{"compound": "AgAlP2S6", "space_group": "Fdd2", "system": "phosphorus-site vacancy (VP)", "method": "r2SCAN with HSE06 band edges", "ZPL position for electron capture by a center of charge 0 [eV]": 1.48, "reorganisation energy λ for electron capture by a centre of charge 0 [eV]": 0.42, "mean energy of the phonons coupled to electron capture by a center of charge 0 [meV]": 47, "classical barrier for electron capture by multiphonon emission at a center of charge 0 [eV]": 0.68, "PL band maximum ħω_max for radiative capture of a CBM electron in charge state 0 [eV]": 1.06, "emission bandwidth at room temperature for electron capture by a center of charge 0 [eV]": 0.39}